Computed values

Within r2SCAN+rVV10, tetragonal BeCu2SiTe4 [I-4] is found to have a formation energy of -0.19 eV per atom.
orthorhombic Al3Ir2NiZr2Hf [Amm2] was studied in DFT (r2SCAN), where its elastic constant (C44) equals 80.7 GPa, its elastic constant (C55) equals 105 GPa and its elastic constant (C66) equals 110 GPa.
SrGeP2 [C2/c] was studied in DFT (r2SCAN), where its electron density of states mass equals 0.95 m_e, its effective density of conduction states at 300 K equals 2.3e+19 per cm³, its distance to the next conduction band equals 0.00 eV, its hole mass equals 1.6 m_e, its hole density of states mass equals 3.4 m_e and its effective density of valence states at 300 K equals 1.6e+20 per cm³.
GeSi4H2 [Cmcm] was studied in r2SCAN+D4, where its formation energy equals 0.03 eV per atom.
monoclinic HgAg2GeSSe3 [Cm] (under biaxial strain of +1% in the (001) plane) was studied in HSE12s, where its calculated smallest direct gap equals 0.828 eV.
An O vacancy in triclinic lithium niobium oxide Li8Nb2O9 [P-1] (lattice site 2i, frac. coords [0.42, 0.36, 0.06]) was studied in r2SCAN with HSE06 band edges (remark: further charges may be stable), where its zero phonon line (hole capture at charge +1) equals 3.73 eV.
Within DFT (r2SCAN), orthorhombic silver cadmium aluminum selenide AgCd2AlSe4 [Fmm2] is found to have a lattice constant a of 8.591 Å, a lattice constant b of 8.591 Å, a lattice constant c of 11.57 Å, a density of 5.252 g/cm³ and a mean distance to the nearest neighbour of 2.495 Å.
Te20.6O67.6W5.9La5.9 glass was studied in r2SCAN+rVV10 (remark: a learned potential made the glass), where its mean Born charge (La) equals 4.54 e, its mean Born charge (O) equals -2.15 e, its mean Born charge (Te) equals 4.20 e and its mean Born charge (W) equals 5.46 e.
tetragonal Fe-Ni-Ir compound FeNiIr6 [P4/mmm] was studied in DFT (r2SCAN), where its site moments (Ni) equals 0.89 μB.
tetragonal lanthanum silver ruthenium oxide LaAgRuO4 [P4/mmm] was studied in DFT (r2SCAN), where its formation energy equals -1.68 eV per atom.
Within DFT (LDA), trigonal tantalum chromium aluminum carbide Ta3CrAl2C2 [P3m1] (under biaxial strain of +1% in the (0001) plane) is found to have a volume of 13.3 Å³ per atom.
orthorhombic Ga2CuAsSe2 [Cmc21] was studied in DFT (r2SCAN), where its calculated least direct gap equals 0.47 eV.